DFT results

[rev-vdW-DF2] Ge1 O3 Pd1 [C2/m, no. 12]: cell volume V (Z = 4) = 250.3 Å³
[r2SCAN+D3(BJ)] Sc6Zn4CdSi [Cmmm]: cell volume V (24 atoms) = 442.2 Å³
[hybrid DFT (HSE06)] BaSrTa2N2O4 [Cm] (remark: doubtful): cell volume V = 268.9 Å³, number of formula units Z = 2
[SevenNet-0 (machine-learned potential)] La5 O12 Si2 [C2/m, no. 12]: cell volume V (Z = 2) = 551.5 Å³, volume per atom = 14.51 Å³
[DFT (r2SCAN)] ScHf3B2BiS [P3m1]: cell volume V (8 atoms) = 142.0 Å³
[DFT (PBE)] Ga1 Ge1 H1 Sr1 [P3m1, no. 156]: cell volume V = 78.60 Å³, number of atoms in the cell = 4
[BEEF-vdW] witherite (barium carbonate): cell volume V = 321.0 Å³, number of atoms in the cell = 20
[rev-vdW-DF2] Br1 Mo1 Te4 [P-1, no. 2]: cell volume V (12 atoms) = 363.0 Å³
[DFT (r2SCAN)] O6 Ta3 Ti1 [R-3, no. 148]: cell volume V (hexagonal axes, 60 atoms) = 780.0 Å³
[MACE-MPA-0 (machine-learned potential)] Bi2 O5 Sr2 [Pnma, no. 62]: cell volume V = 735.2 Å³, number of atoms in the cell = 36
[rev-vdW-DF2] PtS2 (platinum(IV) sulfide) [P63mc, no. 186]: cell volume V = 115.1 Å³, number of atoms in the cell = 6
[SevenNet-l3i5 (machine-learned potential)] TiNbN2 [P3m1]: cell volume V = 51.50 Å³, number of atoms in the cell = 4
[DFT-LDA] Rh1 Si2 [Fm-3m, no. 225]: cell volume V = 177.2 Å³, number of atoms in the cell = 12
[PET-OMat-S (machine-learned potential)] La2 Si3 V2 [C2/m, no. 12]: cell volume V = 319.0 Å³, number of formula units Z = 2
[DFT (PBEsol)] Mo3 Te4 [R-3, no. 148]: cell volume V (hexagonal axes) = 1039 Å³, number of formula units Z = 6
[GAM] Ag5 Cu1 [Pmmm, no. 47]: cell volume V (Z = 1) = 109.3 Å³
[hybrid DFT (HSE06)] As4 Cu1 Ga1 Si2 [I-4, no. 82]: cell volume V = 338.4 Å³, number of atoms in the cell = 16, volume per atom = 21.15 Å³
[PET-OMat-S+D3(BJ) (machine-learned potential)] Ga5 P1 Sb4 [Imm2, no. 44]: cell volume V = 537.0 Å³, number of formula units Z = 2, volume per atom = 26.85 Å³
[DFT (r2SCAN)] Ge1 Mn1 Sr1 [Amm2, no. 38]: cell volume V = 442.4 Å³, number of formula units Z = 6, volume per atom = 24.58 Å³
[HISS] As1 B3 Bi3 In1 [Amm2, no. 38]: cell volume V = 350.7 Å³, number of formula units Z = 2
[DFT (r2SCAN)] Ir1 Na1 O6 Pb2 [R3, no. 146]: cell volume V (hexagonal axes) = 412.5 Å³, number of atoms in the cell = 30, volume per atom = 13.75 Å³
[MS2] Ba3 P4 S16 Tb2 [Pbcn, no. 60]: cell volume V (Z = 4) = 2539 Å³
[MACE-MPA-0+D3(BJ) (machine-learned potential)] In2Ga2AlAs2P3 [Cm]: cell volume V = 467.2 Å³, number of atoms in the cell = 20
[DFT (r2SCAN)] C15 YFe2 [Fd-3m, no. 227]: cell volume V = 397.2 Å³, number of atoms in the cell = 24
[PBE+D3] cinnabar HgTe [P3121]: cell volume V (6 atoms) = 185.7 Å³
[DFT (r2SCAN)] Cd7 Cs8 F48 In8 Re1 [Cm, no. 8]: cell volume V = 2585 Å³, number of atoms in the cell = 144
[rVV10] Pt4SeS5Te2 [P1]: cell volume V = 253.8 Å³, number of atoms in the cell = 12, volume per atom = 21.15 Å³
[PBE+U] Cr1 Li1 Na3 O4 [P-1, no. 2]: cell volume V (18 atoms) = 235.3 Å³
[DFT (r2SCAN)] ScOCl (scandium oxychloride) [R-3m, no. 166]: cell volume V (hexagonal axes, 18 atoms) = 303.3 Å³, volume per atom = 16.85 Å³
[rigid-ion Morse (force field)] SnGeSi2O8 [Imm2]: cell volume V = 228.9 Å³, number of atoms in the cell = 24
[r2SCAN+rVV10] ZnCN2 [I-42d]: cell volume V (Z = 8) = 409.6 Å³
[DFT (PBEsol)] Cu6 Ge1 Mg1 [P4/mmm, no. 123]: cell volume V = 99.81 Å³, number of atoms in the cell = 8, volume per atom = 12.48 Å³